Simulation summary

- CuWO₃F₂ (space group P2₁/m), neutral O monovacancy, 4f position, fractional coordinates 0.12, 0.11, 0.31, O-rich chemical potential: r2SCAN (remark: ends as F on O's site beside a vacancy of F) unrelaxed E_form 5.62 eV
- TbZn (100) [Pm3̄m] on a ScPd₃ (100) [Pm3̄m] substrate: r2SCAN+rVV10 work per unit area to separate the interface into two free surfaces 3.78 J m⁻², shortest interatomic distance across the interface 2.50 Å, ΔΦ (TbZn relative to ScPd₃) -1.68 eV
- Sc₅CrRu₆ (space group Immm): r2SCAN μ_0M_s 0.086 T, spin polarization at the Fermi level 12 %
- (001) Ag₅BiO₄ surface (space group P2₁/c), Ag termination above O, from the bulk band edges: HSE06 E_vac − E_CBM 2.98 eV
- (010) C₁₂H₁₂CdI₂N₆ surface (space group P1̄), H termination above C and NH₂, from the bulk band edges: HSE06 E_vac − E_CBM 3.14 eV
- Ca₃MgPt₈ (space group R3m): r2SCAN bulk elastic modulus 154 GPa
- Co₄PtAl₃ (space group P4mm): MS1 (remark: doubtful: it includes the strain energy of another functional's geometry) formation enthalpy -0.44 eV atom⁻¹
- Ba₂MgAu (space group R3m): r2SCAN+rVV10 bulk elastic modulus 16 GPa
- ErPt₃/SiGe (001) stack: r2SCAN with HSE06 band edges (remark: this method failed its lab check; 4f levels left out) φ_Bn 0.76 eV, φ_Bp 0.27 eV
- MnTeO₄ (space group P2₁/c): HSE06 calculated VBM–CBM gap 1.51 eV
- CrGeAsO₆ (space group P4₂nm): r2SCAN+U highest magnetic moment on any atom 2.40 Bohr magnetons, μ_0M_s 0.00 T, FM stabilisation energy against the most favourable competing order -4 meV per magnetic atom
- C₁₀H₁₀Cl₂N₂O₄ (space group P2₁/c): HSE06 calculated VBM–CBM gap 4.18 eV
- P4/mmm FePt(100) on I-4 BAsO4(100): r2SCAN+rVV10 shortest interatomic distance across the interface 1.87 Å, potential step due to the interface dipole -2.63 eV
- cubic barium tin oxide, n-type carriers: r2SCAN + SOC absolute Seebeck coefficient S(T = 900 K) at doping level N = 1e+18 cm⁻³ -430 μV/K, absolute Seebeck coefficient S(T = 900 K) at doping level N = 1e+19 cm⁻³ -238 μV/K, absolute Seebeck coefficient S(T = 900 K) at doping level N = 1e+20 cm⁻³ -86 μV/K
- (001) SrAg₂GeF₈ surface (space group P2/m), F termination above 2 Ag, from the bulk band edges: r2SCAN E_vac − E_CBM 3.05 eV
- V₄CrRu₃ (space group Pmmm): r2SCAN μ_0M_s 0.17 T, spin polarization at the Fermi level 67 %
- (011̄) BaMnP₂O₇ surface (space group P1̄), O termination above O and Ba: r2SCAN+U μ_loc (topmost Mn atoms) 4.13 Bohr magnetons
- Hf₃Ru (space group Immm): r2SCAN ρλ along the worst axis 17.3 ×10⁻¹⁶ Ω m²
- Zr₅NiSb₃ (space group P6₃/mcm), neutral Ni monovacancy, Ni-rich limit: r2SCAN unrelaxed E_form 0.99 eV, net magnetic moment change Δμ 0.0 Bohr magnetons
- (001) Sc₂NiCuGa₄ surface (space group Amm2), Sc termination above 2 Ga and Ni: r2SCAN work function 3.43 eV
- CoSn₄ (space group Fdd2): r2SCAN V/N 23.9 Å³/atom
- CaAuP (space group P63/mmc): r2SCAN + SOC (remark: The undoped crystal's own electrons and holes change the coefficient by 10 μV/K or more up to 10²⁰ per cm³ at 300 K, up to 10²⁰ at 600 K and up to 10²⁰ at 900 K, and the second set's often at heavier doping and lower temperature too. Those values, of which some even have their sign reversed, hang on the overlap, and on giving electrons and holes the same relaxation time. r2SCAN can close a real gap) Seebeck coefficient S of the undoped material at 300 K -3 μV/K, Seebeck coefficient S of the undoped material at 600 K -27 μV/K, Seebeck coefficient S of the undoped material at 900 K -35 μV/K
- CH₁₀AlFN₂O₆P₂ (space group Cmcm), C monovacancy: r2SCAN+rVV10 with HSE06 band edges (remark: further charges may be stable) photoluminescence linewidth at 300 K for recombination of a conduction-band electron with the defect in charge state +2 0.99 eV
- ScRhPdAl (space group F4̄3m): r2SCAN imaginary part of the interband dielectric function at 3 eV 10, imaginary part of the interband dielectric function at 5 eV 13